DFT results

HSE06 predicts that Ca4ZrTi3Si4O20 (P-1) has a bandgap calculated with spin–orbit coupling (SOC) of 4.66 eV. r2SCAN predicts that Hf4CoP (P4/mcc) has a bandgap calculated with spin–orbit coupling (SOC) of 0.00 eV. r2SCAN gives HfIrPt2 (P4/mmm) a bandgap calculated with spin–orbit coupling (SOC) of 0.00 eV. HSE06 predicts that a statistically disordered mixed crystal of Zr0.25Hf0.75O2 (Pbca) has a bandgap calculated with spin–orbit coupling (SOC) of 5.71 eV, a computed Eg^dir of 5.92 eV and a computed bowing constant of the band gap of 0.55 eV.